{"compound": "LiPtGa2", "space_group": "Fm-3m", "method": "LDA", "lowest optical phonon at the zone centre (negative if imaginary) [cm⁻¹]": 140.9}
{"compound": "ordered Cd₀.₅Zn₀.₅S", "space_group": "P-4m2, no. 115", "system": "biaxial ε_∥ = -1.2%, (001) plane", "method": "PET-OMAD-S+D3(BJ) (machine-learned potential)", "lowest optical phonon at the zone centre (negative if imaginary) [cm⁻¹]": 63.47}
{"compound": "α-Ta₂C", "space_group": "P-3m1, no. 164", "system": "-3.6% (0001) biaxial strain, out-of-plane dimension fixed", "method": "PET-MAD-S 1.6 (machine-learned potential)", "lowest optical phonon at the zone centre (negative if imaginary) [cm⁻¹]": 128.6}
{"compound": "D022 Al₃Ta", "system": "-3.6% (110) biaxial strain, out-of-plane dimension fixed", "method": "PET-OMAD-S (machine-learned potential)", "lowest optical phonon at the zone centre (negative if imaginary) [cm⁻¹]": 187.8}
{"compound": "rhombohedral Al₄C₃", "space_group": "R-3m, no. 166", "method": "PBEsol", "lowest optical phonon at the zone centre (negative if imaginary) [cm⁻¹]": 167.8, "mean lattice thermal conductivity at 300 K [W/(m K)]": 25.45, "lattice thermal conductivity across the c axis at 300 K [W/(m K)]": 26.34, "lattice thermal conductivity along the c axis at 300 K [W/(m K)]": 23.66, "mean lattice thermal conductivity at 300 K with a single isotope of each element [W/(m K)]": 25.49}
{"compound": "Cu3Au-type Ir₃Hf", "method": "PBEsol", "lowest optical phonon at the zone centre (negative if imaginary) [cm⁻¹]": 134.6, "electron-phonon coupling constant λ": 0.381, "electrons' mean free path at 300 K [nm]": 9.531}
{"compound": "TlAgSe₂", "space_group": "I-42d, no. 122", "method": "PET-OMAD-S (machine-learned potential)", "lowest optical phonon at the zone centre (negative if imaginary) [cm⁻¹]": 32.53}
{"compound": "cubic Ag₂O", "space_group": "Pn-3m, no. 224", "system": "external pressure of 12 GPa", "method": "PBEsol", "lowest optical phonon at the zone centre (negative if imaginary) [cm⁻¹]": 39.18}
{"compound": "delafossite InCuO₂", "method": "PBEsol", "lowest optical phonon at the zone centre (negative if imaginary) [cm⁻¹]": 122.5, "lattice thermal conductivity across the c axis at 300 K [W/(m K)]": 22.65}
{"compound": "ScBiO₃", "space_group": "Pm-3m, no. 221", "system": "external pressure of 5 GPa", "method": "r²SCAN", "lowest optical phonon at the zone centre (negative if imaginary) [cm⁻¹]": -242.5, "mean electronic relative permittivity": 9.193, "long-wavelength refractive index (mean over directions)": 3.032, "birefringence (extraordinary less ordinary index)": 0.000}
{"compound": "SiC", "space_group": "P-6m2, no. 187", "system": "-1.5% (0001) biaxial strain, out-of-plane dimension fixed", "method": "GFN1-xTB (tight binding)", "lowest optical phonon at the zone centre (negative if imaginary) [cm⁻¹]": 12.25}
{"compound": "rhombohedral NaN₃", "method": "PET-OMAD-S (machine-learned potential)", "lowest optical phonon at the zone centre (negative if imaginary) [cm⁻¹]": 118.0}
{"compound": "NbVRuC", "space_group": "P-6m2", "method": "PBEsol", "lowest optical phonon at the zone centre (negative if imaginary) [cm⁻¹]": 51.40}
{"compound": "YB₂", "space_group": "P6/mmm, no. 191", "system": "using the ScB₂ cell parameters", "method": "PBEsol", "lowest optical phonon at the zone centre (negative if imaginary) [cm⁻¹]": 470.8}
{"compound": "LiF", "space_group": "Fm-3m, no. 225", "system": "uniaxially strained by +1.5% along [001]", "method": "PBEsol", "lowest optical phonon at the zone centre (negative if imaginary) [cm⁻¹]": 258.4}
{"compound": "Mg₂PI", "space_group": "R-3m, no. 166", "method": "PET-OMat-S+D3(BJ) (machine-learned potential)", "lowest optical phonon at the zone centre (negative if imaginary) [cm⁻¹]": 36.51, "mean lattice thermal conductivity at 300 K [W/(m K)]": 2.581, "lattice thermal conductivity across the c axis at 300 K [W/(m K)]": 3.008, "lattice thermal conductivity along the c axis at 300 K [W/(m K)]": 1.727, "mean lattice thermal conductivity at 300 K with a single isotope of each element [W/(m K)]": 2.610}